First-principles data

When CaLa2I6 (space group No. 12) is calculated with r2SCAN+rVV10, the volume of the conventional unit cell (18 atoms) is 736.0 Å³.

When TlBaLuF6 (space group No. 174) is calculated with r2SCAN, the cell volume V is 138.2 Å³, the number of atoms in the cell is 9 and the volume per atom is 15.35 Å³.

We ran r2SCAN on TaV2W3 (space group No. 38) and found that its cell volume is 184.2 Å³ and its number of atoms in the cell is 12.

We ran PBEsol on InGa4PAs4 (space group No. 44) and found that its cell volume is 463.3 Å³ and its number of formula units Z is 2.